DFT results

Within r2SCAN+rVV10, PbReO$_{4}$F (P2$_{1}$, #4) is found to have a net moment of 0.00 μB/formula unit. Within DFT (PBEsol), Rb$_{2}$KCrI$_{6}$ (P$\bar{3}$m1, #164) (remark: another spin order may be lower) is found to have a magnetic moment of 3.0 μB/formula unit. orthorhombic LuFeO3 (Pnma) was studied in r2SCAN+U, where its total spin moment equals 0.00 μB/formula unit. BiBO3 (R-3c) was studied in optB86b-vdW, where its net magnetic moment equals 0.00 μB/formula unit. Sc7Rh2Te2 (Imm2) was studied in DFT (PBEsol), where its magnetic moment equals 0.00 μB per formula unit. Te$_{2}$Se (C2, #5) was studied in optB86b-vdW, where its magnetic moment equals 0.00 μB per formula unit. Within r2SCAN meta-GGA, TiMoCo$_{3}$Pt$_{3}$ (P$\bar{4}$m2, #115) (remark: another spin order may be lower) is found to have a total magnetic moment of 3.91 μB/formula unit. Within r2SCAN+rVV10, Y$_{3}$AsTe$_{3}$ (P2$_{1}$/m, #11) is found to have a magnetic moment per formula unit of 0.00 μB.